Simulation summary

Within r2SCAN+U, cerium formate (space group R3m) is found to have an rms vibrational amplitude of cerium along a single axis at T = 0 K of 0.034 Å, an rms vibrational amplitude of hydrogen along a single axis at T = 0 K of 0.152 Å, an rms vibrational amplitude of carbon along a single axis at T = 0 K of 0.065 Å and an rms vibrational amplitude of oxygen along a single axis at T = 0 K of 0.068 Å.

MnNbS4 (space group P2/m) was studied in r2SCAN + spin-orbit coupling, where its m_orb(Nb) for M ∥ b equals -0.010 Bohr magnetons.

Within HSE06 + spin-orbit coupling, p-type carriers in aluminum vanadate (space group Cmcm) is found to have a 300 K Seebeck coefficient when doped to 1e+18 carriers per cubic centimeter of 584 μV K⁻¹, a 300 K Seebeck coefficient when doped to 1e+19 carriers per cubic centimeter of 387 μV K⁻¹, a 300 K Seebeck coefficient when doped to 1e+20 carriers per cubic centimeter of 199 μV K⁻¹ and a 300 K Seebeck coefficient when doped to 1e+21 carriers per cubic centimeter of 79 μV K⁻¹.

Ra2UO4 (space group Pbam) was studied in r2SCAN+U, where its formation energy from the elements equals -3.2 eV per atom.

Within SevenNet-l3i5 (machine-learned potential), ZrNi2Si2 (space group I4/mmm) ((001) in-plane biaxial strain of +1.2%) is found to have a lowest zone-center optical phonon frequency (negative if imaginary) of 122.8 cm-1.

AgHg2PO4 (space group Pbam) was studied in r2SCAN shifted to the HSE06 gap, where its computed offset of the absorption onset above the band gap equals 0.83 eV, its photon energy at which the direct absorption coefficient reaches 10 μm⁻¹ equals 3.85 eV, its absorption coefficient at 589 nm from direct transitions equals 0.00 per μm and its ideal PCE at 0.5 μm absorber thickness (direct transitions only) equals 3.4 %.

Si on the Ga site in MgGa2GeN4 (space group I-42m) (at the allowed chemical potentials that minimize its formation energy) was studied in r2SCAN with HSE06 band edges, where its midgap formation energy equals 0.45 eV.

Within PET-OMAD-S (machine-learned potential), TaAu3 (space group I4/mmm) is found to have a bulk elastic modulus of 202 GPa.

TiRe (110) [Pm-3m]/Cu2O (110) [Pn-3m] was studied in r2SCAN+rVV10, where its shortest nearest-neighbor distance across the interface equals 2.01 Å and its interface dipole potential equals 0.89 eV.

Within r2SCAN+U, NiCr2TiO6 (space group R3) (calculated at 600 K) is found to have a phonon frequency below which 50% of the heat is carried of 91 cm-1 and a phonon frequency below which 90% of the heat is carried of 224 cm-1.

Within r2SCAN, NaRuF6 (space group R-3) is found to have a DOS effective mass m_d* of the conduction band of 30 mₑ, an effective density of states in the conduction band at 300 K of 4.1e+21 per cm³, a separation between the lowest conduction band and the next one of the same spin of 0.00 eV, a hole eff. mass of 15 mₑ, a m_h* (DOS) of 12 mₑ and a N_v at 300 K of 1e+21 per cm³.

Ba3PdAg (space group Cmcm) was studied in r2SCAN, where its Ba 5d partial density of states at the Fermi level per eV per Ba atom equals 0.75, its Pd 4d partial density of states at the Fermi level per eV per Pd atom equals 0.038 and its Ag 4d partial density of states at the Fermi level per eV per Ag atom equals 0.015.

CeU2S5 (space group Pna21) was studied in r2SCAN, where its energy above the hull (EAH) equals 0.0 meV per atom, its atomisation energy per atom equals 5.79 eV per atom, its density ρ equals 7.08 g/cm³ and its heat of formation with spin-orbit effects included equals -2.070 eV per atom.

N on the O site in monoclinic gallium oxide (4i Wyckoff site with reduced coordinates (0.5, 0, 0.76)) was studied in r2SCAN with HSE06 band edges, where its photoluminescence linewidth at 300 K for recombination of a valence-band hole with the defect in charge state -1 equals 0.63 eV.

Within r2SCAN + spin-orbit coupling, Co4Rh5 (space group I4/mmm) is found to have an orbital moment μ_L of Co for spins parallel to the c axis of 0.079 Bohr magnetons and an orbital moment μ_L of Co for spins parallel to the a axis of 0.083 Bohr magnetons.

Within r2SCAN, TiW2B2 (space group P4/mbm) is found to have an ε_1 at 633 nm of 6.2 and a dielectric loss factor ε″ at 633 nm wavelength of 28.

Within HSE06, HgNp2Br8 (space group C2/m) is found to have a computed smallest direct gap of 0.86 eV.

In2GaAlSb2As2 (space group Cm) ((2,2) superlattice) was studied in LAK (remark: doubtful: it includes the strain energy of another functional's geometry), where its formation energy from the elements equals -0.3 eV per atom.

Nb4FeGe3 (space group I4/mcm) was studied in r2SCAN, where its net magnetization equals 0.3 μB per atom.

Ru3Cu2Al5 (space group P4/mmm) was studied in PBEsol, where its formation energy from the elements equals -0.5 eV per atom.

Zr4BN3 (space group Pm-3m) was studied in PBEsol, where its bulk resistivity at room temperature equals 21 μΩ-cm.

Within r2SCAN, Cu2AgZn2 (space group C2/m) is found to have a bare intraband plasma frequency ħω_p of 8.96 eV, a lowest principal unscreened plasma frequency of 8.02 eV, a lowest plasmon frequency of 10.09 eV, a LSPR quality factor −ε′/ε″ (λ = 633 nm) of 4.8, an absorptance averaged over the solar spectrum in the opaque limit of 17 % and a VLT (10 nm film) of 51 %.

Within r2SCAN, Y(SeO4)F (space group C2/m) is found to have an energy separation ΔE to the next valence band of 0.02 eV.

Ag2CuF6 (space group P21/c) (calculated at 300 K) was studied in r2SCAN, where its phonon frequency below which 50% of the heat is carried equals 50 cm-1 and its phonon frequency below which 90% of the heat is carried equals 187 cm-1.